Computed values

crystal, symmetry, system, method, remark, result
3R-copper indium oxide, -, uniaxially strained by +0.75% along [112̄0], r²SCAN, -, frequency of the lowest Γ-point optical mode (negative values denote imaginary frequencies) 127.3 cm^-1
tetragonal La₃FeSb, P4mm, -, PBEsol, doubtful, frequency of the lowest Γ-point optical mode (negative values denote imaginary frequencies) 40.92 cm^-1
tetragonal InGa₂N₃, I4̄m2, -, PET-OMat-S (machine-learned potential), -, "frequency of the lowest Γ-point optical mode (negative values denote imaginary frequencies) 123.2 cm^-1; average κL at 300 K 76.11 W/m-K; basal-plane (⊥ c) lattice thermal conductivity at T = 300 K 87.03 W/m-K; κl,avg (300 K, no isotope scattering) 85.34 W/m-K"
BaCaAs2, P-6m2, +1% uniaxial strain along [1-100], PET-OMat-S+D3(BJ) (machine-learned potential), -, frequency of the lowest Γ-point optical mode (negative values denote imaginary frequencies) 82.68 cm^-1
rhombohedral ScC₃O₆H₃, R3m, -, MACE-MPA-0 (machine-learned potential), -, frequency of the lowest Γ-point optical mode (negative values denote imaginary frequencies) 127.1 cm^-1
orthorhombic bismuth metasilicate, Cmc2₁, uniaxially strained by -3% along [100], r²SCAN, -, frequency of the lowest Γ-point optical mode (negative values denote imaginary frequencies) 59.00 cm^-1; mean electronic dielectric constant ε∞ 4.611; long-wavelength refractive index n∞ averaged over polarisation directions 2.147
orthorhombic V₅Pd, Cmmm, -, PET-MAD-S 1.6 (machine-learned potential), -, frequency of the lowest Γ-point optical mode (negative values denote imaginary frequencies) 136.3 cm^-1
monoclinic lithium superoxide, P2₁/c, -, PET-MAD-S 1.6 (machine-learned potential), -, frequency of the lowest Γ-point optical mode (negative values denote imaginary frequencies) -38.53 cm^-1
hexagonal TaNiP, P6̄m2, -, PBEsol, -, frequency of the lowest Γ-point optical mode (negative values denote imaginary frequencies) 167.2 cm^-1
orthorhombic Sr₂Ni₃O₅, Cmmm, -, PET-OMat-S (machine-learned potential), -, frequency of the lowest Γ-point optical mode (negative values denote imaginary frequencies) 59.71 cm^-1
monoclinic Cd₂Hg₂SeS₂Te, Pm, uniaxially strained by -1% along [010], PBEsol, -, frequency of the lowest Γ-point optical mode (negative values denote imaginary frequencies) 16.08 cm^-1
cubic ScAuZnAl, F4̄3m, -, PBEsol, -, frequency of the lowest Γ-point optical mode (negative values denote imaginary frequencies) 105.7 cm^-1; electron mean free path at 300 K 6.108 nm
tetragonal CuCd₂AlS₄, I4̄, -, HSE06, -, frequency of the lowest Γ-point optical mode (negative values denote imaginary frequencies) 65.18 cm^-1
hexagonal lithium peroxide, P6̄2m, -, PBEsol, -, "frequency of the lowest Γ-point optical mode (negative values denote imaginary frequencies) 110.0 cm^-1; average κL at 300 K 7.074 W/m-K; basal-plane (⊥ c) lattice thermal conductivity at T = 300 K 6.239 W/m-K; c-axis lattice thermal conductivity at 300 K 8.744 W/m-K; κl,avg (300 K, no isotope scattering) 7.103 W/m-K"
tetragonal Cs₃AuBr₂, I4/mmm, cell parameters taken from Cs₃AuI₂, HSE06, -, frequency of the lowest Γ-point optical mode (negative values denote imaginary frequencies) 19.68 cm^-1
tetragonal LiCd₂AlO₄, I4̄2m, cell parameters taken from LiZn₂AlO₄, PBEsol, -, frequency of the lowest Γ-point optical mode (negative values denote imaginary frequencies) 95.61 cm^-1; mean electronic dielectric constant ε∞ 4.221; long-wavelength refractive index n∞ averaged over polarisation directions 2.055; refractive index difference ne − no 0.018
monoclinic MgB₂SeS₃, Cm, "(100) biaxial strain, ε = +2.25%", optPBE-vdW, -, frequency of the lowest Γ-point optical mode (negative values denote imaginary frequencies) 93.73 cm^-1
MgLa2Zn, P4/mmm, -, vdW-DF2, -, frequency of the lowest Γ-point optical mode (negative values denote imaginary frequencies) 67.05 cm^-1
tetragonal V₅Pt₃, P4̄m2, -, HSE06, -, frequency of the lowest Γ-point optical mode (negative values denote imaginary frequencies) 86.28 cm^-1
tetragonal Rh₂CuAl, P4/mmm, -, PBEsol, -, frequency of the lowest Γ-point optical mode (negative values denote imaginary frequencies) 95.94 cm^-1; phonon-limited in-plane resistivity ρab at 300 K 15.35 μΩ cm; ρph(300 K) along c 13.13 μΩ cm; electron-phonon coupling constant λ 0.284; electron mean free path at 300 K 6.729 nm
tetragonal ZrPbO₄, I4̄m2, -, PBEsol, -, "frequency of the lowest Γ-point optical mode (negative values denote imaginary frequencies) 110.1 cm^-1; mean electronic dielectric constant ε∞ 5.435; average κL at 300 K 6.761 W/m-K; basal-plane (⊥ c) lattice thermal conductivity at T = 300 K 8.666 W/m-K; κl,avg (300 K, no isotope scattering) 6.782 W/m-K; long-wavelength refractive index n∞ averaged over polarisation directions 2.331"
hexagonal WV₂C₂Si, P6₃/mmc, -, PBEsol, -, frequency of the lowest Γ-point optical mode (negative values denote imaginary frequencies) 63.19 cm^-1; phonon-limited in-plane resistivity ρab at 300 K 50.28 μΩ cm; ρph(300 K) along c 71.72 μΩ cm; electron-phonon coupling constant λ 1.029; electron mean free path at 300 K 1.775 nm
orthorhombic ordered In₀.₈Al₀.₂N, Imm2, uniaxially strained by +2.4% along [010], GFN1-xTB (tight binding), -, frequency of the lowest Γ-point optical mode (negative values denote imaginary frequencies) 62.03 cm^-1
rhombohedral CaB₂HfO₆, R3̄c, "(0001) biaxial strain, ε = -3.6%", r²SCAN, -, frequency of the lowest Γ-point optical mode (negative values denote imaginary frequencies) 41.61 cm^-1; mean electronic dielectric constant ε∞ 3.186; long-wavelength refractive index n∞ averaged over polarisation directions 1.785; refractive index difference ne − no -0.078
tetragonal Na₂YbCl₄, I4/mmm, -, PBEsol, -, frequency of the lowest Γ-point optical mode (negative values denote imaginary frequencies) -86.07 cm^-1
cubic TaCu₂In, Fm3̄m, "+3% (110) biaxial strain, out-of-plane dimension fixed", r²SCAN, -, frequency of the lowest Γ-point optical mode (negative values denote imaginary frequencies) 110.3 cm^-1
orthorhombic KAgSe, Cmcm, -, r²SCAN, -, frequency of the lowest Γ-point optical mode (negative values denote imaginary frequencies) 42.48 cm^-1
tetragonal ScZrRuCo, P4mm, -, r²SCAN, -, frequency of the lowest Γ-point optical mode (negative values denote imaginary frequencies) 121.6 cm^-1
tetragonal CsCdP, P4/nmm, -, PBEsol, -, frequency of the lowest Γ-point optical mode (negative values denote imaginary frequencies) 57.83 cm^-1
Mg2Al2S2Se3, P-3m1, -, rVV10, -, frequency of the lowest Γ-point optical mode (negative values denote imaginary frequencies) 38.49 cm^-1
monoclinic ScHfTi₂N₄, P2/m, -, PBEsol, -, frequency of the lowest Γ-point optical mode (negative values denote imaginary frequencies) 161.9 cm^-1; electron-phonon coupling constant λ 0.519; electron mean free path at 300 K 5.527 nm
monoclinic Sr₄CdHgAs₄, Cm, "(001) biaxial strain, ε = +1%", HSE06, -, frequency of the lowest Γ-point optical mode (negative values denote imaginary frequencies) 46.70 cm^-1